Simulation summary

PET-OMAD-S (machine-learned potential) gives TiPt<sub>6</sub>Pd (P4/mmm) (pressure: 10 GPa) a cell volume per atom of 14.2 Å^3/atom.
rVV10 predicts that HfZr2S6 (C2/m) has a cell volume per atom of 23.0 Å^3/atom.
r²SCAN gives a random solid solution of La<sub>3</sub>Ir<sub>0.625</sub>Nb<sub>0.375</sub>O<sub>7</sub> (Cmcm) a cell volume per atom of 14.8 Å^3/atom.
r²SCAN gives CeThCN (R3m) a cell volume per atom of 17.9 Å^3/atom.
HSE06 gives ordered SrHf<sub>0.5</sub>Zr<sub>0.5</sub>O<sub>3</sub> (P2<sub>1</sub>/c) a cell volume per atom of 13.7 Å^3/atom.
r2SCAN+rVV10 predicts that La<sub>4</sub>SiSbN (Cmcm) has a cell volume per atom of 28.4 Å^3/atom.
r2SCAN+U predicts that BaCr(PO<sub>4</sub>)<sub>2</sub> (P-3) has a cell volume per atom of 12.8 Å^3/atom.
r²SCAN gives MoRh<sub>2</sub>Pt<sub>6</sub> (P4<sub>2</sub>/mnm) a cell volume per atom of 14.9 Å^3/atom.
r²SCAN gives a random alloy of SrGa1.5Al2.5O7 (C2/c) a cell volume per atom of 13.5 Å^3/atom.
SevenNet-0 (machine-learned potential) predicts that Y<sub>2</sub>ZnIn<sub>3</sub> (Cm) has a cell volume per atom of 24.2 Å^3/atom.
r²SCAN gives Pm<sub>2</sub>YSi<sub>2</sub> (P4/mbm) a cell volume per atom of 25.2 Å^3/atom.
r²SCAN predicts that MgHgZn2S4 (I-42m) has a cell volume per atom of 21.8 Å^3/atom.